Computed values

| compound | symmetry | system | method | remark | result |
|---|---|---|---|---|---|
| tetragonal Y2FeRuSi2 | P-4m2 | - | r2SCAN meta-GGA | - | DOS at the Fermi level 0.47 per eV per atom |
| α-quartz-type AlPO4 | - | interstitial O | HSE06 hybrid DFT | - | (+/0) CTL above the VBM 1.34 eV; (+/0) CTL below the CBM 6.37 eV; (0/−) CTL above the VBM 4.06 eV; (0/−) CTL below the CBM 3.65 eV; (−/2−) CTL above the VBM 4.17 eV; (−/2−) CTL below the CBM 3.54 eV |
| tetragonal ordered Ba0.5Sr1.5PdO2F2 | P4mm | - | r2SCAN meta-GGA | - | T_Curie 11 K; magnetic transition temperature from mean-field theory (MFT) 26 K; Curie–Weiss temperature 26 K; spin-wave bandwidth 187 meV |
| amorphous Hf0.53Ti0.25Si0.22O2 | - | - | r²SCAN+rVV10 | a learned potential made the glass; this method failed its lab check; its conductivities tend to be low | Allen–Feldman thermal conductivity κAF at 300 K 0.773 W/mK; thermal diffusivity at 300 K 0.321 mm²/s |
| hexagonal LiHg3 | P63/mmc | - | r2SCAN meta-GGA | - | DOS at the Fermi level 0.27 per eV per atom |
| hexagonal AcBr3 | P63/m | at 300 K | r²SCAN+rVV10 | - | median mean free path of heat carriers 18 nm; median speed of heat-carrying phonons 1.5 km s⁻¹; τ_median of heat-conducting phonons 9.6 ps |
| orthorhombic Hf(CN2)2 | Pbcn | (010) slab | r²SCAN+rVV10 | - | E_vac − E_VBM 6.8 eV |
| rhombohedral Pu(NO2)3 | R3m | - | r²SCAN shifted to the HSE06 gap | - | RI (long-wavelength limit) 1.82; high-frequency dielectric constant 3.29; n at 589 nm 1.86; long-wavelength birefringence 0.098; birefringence at a wavelength of 589 nm 0.112; Abbe number (νd) 21 |
| trigonal CaCu2S2 | P-3m1 | interstitial S | r²SCAN with HSE06 band edges | further charges may be stable | spectral width of the emission at T = 300 K (h⁺ capture, initial q = -2) 0.30 eV |
| tetragonal Y2NiIr3Ga4 | P-4m2 | - | r2SCAN meta-GGA | - | mean net atomic charge of Y from Bader analysis 1.84 e; mean net atomic charge of Ni from Bader analysis -0.29 e; mean net atomic charge of Ir from Bader analysis -1.57 e; mean net atomic charge of Ga from Bader analysis 0.33 e |
| hexagonal Hf4ZnC2Sb | P-6m2 | - | r2SCAN meta-GGA | - | formation energy -0.7 eV atom⁻¹ |
| Zr4CoNiBi2 | Pm | - | r2SCAN meta-GGA | - | mean atomic volume 21 Å3/atom |